ordered TiSb0.5P0.5 [#194] / r2SCAN meta-GGA / E above hull: 0.0 meV per atom / cohesive energy per atom: 4.84 eV atom⁻¹ / DOS(EF): 0.35 per eV per atom / unenhanced Sommerfeld coefficient γ: 1.64 mJ/(mol K²) / crystallographic density Dx: 5.72 g/cm3 / ΔEf with SOC: -1.016 eV atom⁻¹
Sr3Al2VO9 [P-3m1] / r2SCAN meta-GGA / E above hull: 87 meV per atom / cohesive energy per atom: 5.89 eV atom⁻¹ / DOS(EF): 0.22 per eV per atom / unenhanced Sommerfeld coefficient γ: 7.7 mJ/(mol K²) / crystallographic density Dx: 5.17 g/cm3
Mg4CuIn [C2/c] / r2SCAN meta-GGA / E above hull: 26 meV per atom / cohesive energy per atom: 2.28 eV atom⁻¹ / DOS(EF): 0.33 per eV per atom / unenhanced Sommerfeld coefficient γ: 4.62 mJ/(mol K²) / crystallographic density Dx: 3.68 g/cm3
europium nickel silicide (Eu3Ni6Si2) [#229] / r2SCAN meta-GGA / E above hull: 57 meV per atom / cohesive energy per atom: 4.37 eV atom⁻¹ / DOS(EF): 0.63 per eV per atom / unenhanced Sommerfeld coefficient γ: 16.2 mJ/(mol K²) / crystallographic density Dx: 8.30 g/cm3
bismuth gold selenide (Bi2AuSe2) [#11] / r2SCAN+rVV10 / E above hull: 108 meV per atom / cohesive energy per atom: 3.05 eV atom⁻¹ / DOS(EF): 0.19 per eV per atom / unenhanced Sommerfeld coefficient γ: 2.30 mJ/(mol K²) / crystallographic density Dx: 9.21 g/cm3 / ΔEf with SOC: -0.113 eV atom⁻¹
Sc-Rh-Zn compound Sc2Rh3Zn2 [#12] / r2SCAN meta-GGA / E above hull: 91 meV per atom / cohesive energy per atom: 4.65 eV atom⁻¹ / DOS(EF): 0.41 per eV per atom / unenhanced Sommerfeld coefficient γ: 6.79 mJ/(mol K²) / crystallographic density Dx: 8.04 g/cm3
Y3In2Ga2 [C2/m] / r2SCAN meta-GGA / E above hull: 52 meV per atom / cohesive energy per atom: 3.92 eV atom⁻¹ / DOS(EF): 0.63 per eV per atom / unenhanced Sommerfeld coefficient γ: 10.43 mJ/(mol K²) / crystallographic density Dx: 6.04 g/cm3
Ag5CuCl8 [I-4] / r2SCAN+U+rVV10 / E above hull: 37 meV per atom / DOS(EF): 0.51 per eV per atom / unenhanced Sommerfeld coefficient γ: 16.9 mJ/(mol K²) / crystallographic density Dx: 4.75 g/cm3
Fe2Se3 (diiron triselenide) [#12] / r2SCAN meta-GGA / E above hull: 97 meV per atom / cohesive energy per atom: 3.67 eV atom⁻¹ / DOS(EF): 0.21 per eV per atom / unenhanced Sommerfeld coefficient γ: 2.50 mJ/(mol K²) / crystallographic density Dx: 5.87 g/cm3
ScMgZn3 [Cmcm] / r2SCAN meta-GGA / E above hull: 25 meV per atom / cohesive energy per atom: 2.32 eV atom⁻¹ / DOS(EF): 0.47 per eV per atom / unenhanced Sommerfeld coefficient γ: 5.50 mJ/(mol K²) / crystallographic density Dx: 5.08 g/cm3
Cm2SeS [#166] / r2SCAN meta-GGA / E above hull: 0.0 meV per atom / cohesive energy per atom: 5.29 eV atom⁻¹ / DOS(EF): 0.39 per eV per atom / unenhanced Sommerfeld coefficient γ: 1.11 ×10⁻⁴ k_B/K per atom / crystallographic density Dx: 10.57 g/cm3 / net magnetic moment: 0.00 μB per formula unit
Ti-Cr-Au compound Ti2CrAu [#123] / r2SCAN meta-GGA / E above hull: 91 meV per atom / cohesive energy per atom: 4.29 eV atom⁻¹ / DOS(EF): 0.81 per eV per atom / unenhanced Sommerfeld coefficient γ: 7.64 mJ/(mol K²) / crystallographic density Dx: 9.30 g/cm3 / ΔEf with SOC: -0.245 eV atom⁻¹
actinium silver mercury fluoride (AcAg2HgF8) [#2] / r2SCAN meta-GGA / E above hull: 79 meV per atom / cohesive energy per atom: 3.78 eV atom⁻¹ / DOS(EF): 0.65 per eV per atom / unenhanced Sommerfeld coefficient γ: 18.2 mJ/(mol K²) / crystallographic density Dx: 7.05 g/cm3 / ΔEf with SOC: -2.373 eV atom⁻¹
Mn2RuSn [I-4m2] / r2SCAN meta-GGA / E above hull: 0.0 meV per atom / cohesive energy per atom: 4.20 eV atom⁻¹ / DOS(EF): 0.34 per eV per atom / unenhanced Sommerfeld coefficient γ: 3.24 mJ/(mol K²) / crystallographic density Dx: 8.87 g/cm3 / ΔEf with SOC: -0.196 eV atom⁻¹
Mg-Rh-Pt compound MgRh2Pt8 [#12] / r2SCAN meta-GGA / E above hull: 31 meV per atom / cohesive energy per atom: 5.50 eV atom⁻¹ / DOS(EF): 1.24 per eV per atom / unenhanced Sommerfeld coefficient γ: 32.1 mJ/(mol K²) / crystallographic density Dx: 18.04 g/cm3 / ΔEf with SOC: -0.220 eV atom⁻¹
Sc4OsHg3 [P4/mmm] / r2SCAN meta-GGA / E above hull: 6 meV per atom / cohesive energy per atom: 3.72 eV atom⁻¹ / DOS(EF): 0.64 per eV per atom / unenhanced Sommerfeld coefficient γ: 12.08 mJ/(mol K²) / crystallographic density Dx: 10.06 g/cm3 / ΔEf with SOC: -0.571 eV atom⁻¹
strontium copper silicide (Sr2Cu3Si5) [#72] / r2SCAN meta-GGA / E above hull: 50 meV per atom / cohesive energy per atom: 4.18 eV atom⁻¹ / DOS(EF): 0.22 per eV per atom / unenhanced Sommerfeld coefficient γ: 5.1 mJ/(mol K²) / crystallographic density Dx: 4.83 g/cm3
lanthanum nickel germanide (La2NiGe2) [#12] / r2SCAN meta-GGA / E above hull: 23 meV per atom / cohesive energy per atom: 4.88 eV atom⁻¹ / DOS(EF): 0.37 per eV per atom / unenhanced Sommerfeld coefficient γ: 4.35 mJ/(mol K²) / crystallographic density Dx: 6.83 g/cm3
chromium niobium selenide (Cr2NbSe6) [#12] / r2SCAN+rVV10 / E above hull: 49 meV per atom / cohesive energy per atom: 4.16 eV atom⁻¹ / DOS(EF): 0.34 per eV per atom / unenhanced Sommerfeld coefficient γ: 7.29 mJ/(mol K²) / crystallographic density Dx: 5.66 g/cm3
CNSi2Ti4 [#164] / r2SCAN meta-GGA / E above hull: 67 meV per atom / cohesive energy per atom: 6.14 eV atom⁻¹ / DOS(EF): 0.37 per eV per atom / unenhanced Sommerfeld coefficient γ: 6.96 mJ/(mol K²) / crystallographic density Dx: 4.53 g/cm3
Ta-V-Cr compound TaVCr [#74] / r2SCAN meta-GGA / E above hull: 0.0 meV per atom / cohesive energy per atom: 5.47 eV atom⁻¹ / DOS(EF): 0.44 per eV per atom / unenhanced Sommerfeld coefficient γ: 3.12 mJ/(mol K²) / crystallographic density Dx: 11 g/cm3 / ΔEf with SOC: -0.105 eV atom⁻¹
Li-Ce-In compound LiCe2In3 [#194] / r2SCAN meta-GGA / E above hull: 0.0 meV per atom / cohesive energy per atom: 3.31 eV atom⁻¹ / DOS(EF): 0.62 per eV per atom / unenhanced Sommerfeld coefficient γ: 8.82 mJ/(mol K²) / crystallographic density Dx: 6.90 g/cm3
GaN2SiTi4 [#187] / r2SCAN meta-GGA / E above hull: 45 meV per atom / cohesive energy per atom: 5.79 eV atom⁻¹ / DOS(EF): 0.47 per eV per atom / unenhanced Sommerfeld coefficient γ: 8.96 mJ/(mol K²) / crystallographic density Dx: 5.23 g/cm3
Ca2Pd3SnGe4 [P-4m2] / r2SCAN meta-GGA / E above hull: 59 meV per atom / cohesive energy per atom: 4.11 eV atom⁻¹ / DOS(EF): 0.33 per eV per atom / unenhanced Sommerfeld coefficient γ: 7.8 mJ/(mol K²) / crystallographic density Dx: 6.80 g/cm3 / ΔEf with SOC: -0.581 eV atom⁻¹
Sc2IrSi2 [P4/mbm] / r2SCAN meta-GGA / E above hull: 12 meV per atom / cohesive energy per atom: 5.99 eV atom⁻¹ / DOS(EF): 0.57 per eV per atom / unenhanced Sommerfeld coefficient γ: 6.75 mJ/(mol K²) / crystallographic density Dx: 6.82 g/cm3 / ΔEf with SOC: -1.081 eV atom⁻¹
La7Pt4Au [Cm] / r2SCAN meta-GGA / E above hull: 45 meV per atom / cohesive energy per atom: 5.46 eV atom⁻¹ / DOS(EF): 0.78 per eV per atom / unenhanced Sommerfeld coefficient γ: 22.0 mJ/(mol K²) / crystallographic density Dx: 8.93 g/cm3 / ΔEf with SOC: -0.973 eV atom⁻¹
CrPt2Au [P4/mmm] / r2SCAN meta-GGA / E above hull: 87 meV per atom / cohesive energy per atom: 4.79 eV atom⁻¹ / DOS(EF): 0.56 per eV per atom / unenhanced Sommerfeld coefficient γ: 5.28 mJ/(mol K²) / crystallographic density Dx: 17.18 g/cm3 / ΔEf with SOC: -0.219 eV atom⁻¹
vanadium gallium carbide (V5GaC2) [#71] / r2SCAN meta-GGA / E above hull: 48 meV per atom / cohesive energy per atom: 5.66 eV atom⁻¹ / DOS(EF): 0.39 per eV per atom / unenhanced Sommerfeld coefficient γ: 7.28 mJ/(mol K²) / crystallographic density Dx: 6.39 g/cm3
calcium yttrium gold telluride (CaYAuTe3) [#12] / r2SCAN+rVV10 / E above hull: 79 meV per atom / cohesive energy per atom: 4.26 eV atom⁻¹ / DOS(EF): 0.02 per eV per atom / unenhanced Sommerfeld coefficient γ: 0.30 mJ/(mol K²) / crystallographic density Dx: 6.63 g/cm3 / ΔEf with SOC: -1.267 eV atom⁻¹
Ni-Pt compound Ni3Pt2 [#6] / r2SCAN meta-GGA / E above hull: 35 meV per atom / cohesive energy per atom: 5.14 eV atom⁻¹ / DOS(EF): 0.70 per eV per atom / unenhanced Sommerfeld coefficient γ: 8.25 mJ/(mol K²) / crystallographic density Dx: 14.71 g/cm3 / ΔEf with SOC: -0.072 eV atom⁻¹
rhodium gallium germanide (RhGaGe) [#46] / r2SCAN meta-GGA / E above hull: 132 meV per atom / cohesive energy per atom: 4.42 eV atom⁻¹ / DOS(EF): 0.41 per eV per atom / unenhanced Sommerfeld coefficient γ: 2.88 mJ/(mol K²) / crystallographic density Dx: 8.68 g/cm3
Sc-Co compound Sc2Co [#139] / r2SCAN meta-GGA / E above hull: 0.0 meV per atom / cohesive energy per atom: 4.50 eV atom⁻¹ / DOS(EF): 0.40 per eV per atom / unenhanced Sommerfeld coefficient γ: 2.82 mJ/(mol K²) / crystallographic density Dx: 4.31 g/cm3